First-principles data

Formula & Symmetry & Theory & Total magnetic moment per atom [μB/atom] \\
\hline
MnW4I14 & No. 8 & r2SCAN+U+rVV10 & 0.00 \\
Cu3Mg2V2O10 & No. 164 & r2SCAN & 0.00 \\
YMn2O4 & No. 2 & r2SCAN & 0.00 \\
W2CoP2 & No. 115 & r2SCAN & 0.00 \\
MgGaF3 & No. 221 & rev-vdW-DF2 & 0.00 \\
Ti2MnAl & No. 225 & r2SCAN & 0.01 \\
Ba2AsI & No. 166 & r2SCAN & 0.00 \\
SnSe & No. 71 & r2SCAN & 0.00 \\
Fe7NiRh & No. 1 & r2SCAN & 2.38 \\
MnRhGe & P-62m & WC & 1.30 \\
LiScMo2O8 & P-3m1 & r2SCAN & 0.00 \\
Li2HgSn & No. 225 & r2SCAN & 0.00 \\
SrMnCl4 & No. 88 & r2SCAN+U & 0.00 \\
Ca3V2O8 & No. 12 & r2SCAN & 0.00 \\
NbFeSb half-Heusler & - & r2SCAN & 0.00 \\
Ta2NbWCo2 & No. 42 & r2SCAN & 0.00 \\